crystal	space group	theory	result
rutile SnO2	P42/mnm	r²SCAN	conventional cell volume (Z = 2) 72.52 Å³; volume per atom 12.09 Å³
Ti2S3Te	P3m1	optB88-vdW	conventional cell volume (6 atoms) 130.7 Å³
NaKTe	Pnma	r2SCAN+rVV10	conventional cell volume 398.8 Å³; number of formula units Z 4
AlGaSb2	P-4m2	PBEsol	conventional cell volume 231.6 Å³; number of formula units Z 2
C6H6N2O2Te	P-1	HSE06+D3(BJ)	conventional cell volume (34 atoms) 390.7 Å³
GaB5N5P	P3m1	GFN1-xTB (tight binding)	conventional cell volume (12 atoms) 123.3 Å³; volume per atom 10.27 Å³
δ-MoN	P63mc	LAK	conventional cell volume 165.6 Å³; number of formula units Z 8
AlGa3P4	P3m1	PBEsol	conventional cell volume 161.5 Å³; number of atoms in the cell 8; volume per atom 20.19 Å³
Mg2Sb3	P-3m1	PET-MAD-S 1.6 (machine-learned potential)	conventional cell volume (Z = 1) 140.7 Å³
Ca2Al3Si3O13	P21/m	r²SCAN	conventional cell volume 450.7 Å³; number of formula units Z 2
Y3AgAuIn	I4/mmm	SevenNet-0 (machine-learned potential)	conventional cell volume 597.7 Å³; number of formula units Z 4; volume per atom 24.90 Å³
SrLiGe2	Pnma	r2SCAN+rVV10	conventional cell volume (Z = 4) 363.5 Å³
Pb2STe	Cm	HSE06	conventional cell volume 979.5 Å³; number of formula units Z 8
cubic PbRbBr3	-	PBEsol	conventional cell volume 202.0 Å³; number of atoms in the cell 5
OsYH6	R-3m	SCAN+rVV10	conventional cell volume (hexagonal axes) 199.7 Å³; number of atoms in the cell 24; volume per atom 8.321 Å³
ZnPd3	I4/mmm	OFR2	conventional cell volume 114.4 Å³; number of atoms in the cell 8
Ga3Mo2Ti3H	P63/mcm	PBE	conventional cell volume (Z = 2) 259.6 Å³
Al2GaP3	P3m1	PBE	conventional cell volume (6 atoms) 126.3 Å³
NpNaCsBr6	P-31c	r2SCAN+U	conventional cell volume 775.8 Å³; number of atoms in the cell 18; volume per atom 43.10 Å³
BiI2Cl	Imm2	r²SCAN	conventional cell volume (Z = 2) 333.8 Å³
Sr2Ba4Te5S	Cm	HSE06	conventional cell volume 952.1 Å³; number of atoms in the cell 24
Fe3O4F	C2/c	r²SCAN	conventional cell volume 339.5 Å³; number of atoms in the cell 32; volume per atom 10.61 Å³
WZr2C2P	R3m	r²SCAN	conventional cell volume (hexagonal axes, 18 atoms) 243.9 Å³
Al3PtCo2	P4/mmm	PBEsol	conventional cell volume 73.67 Å³; number of formula units Z 1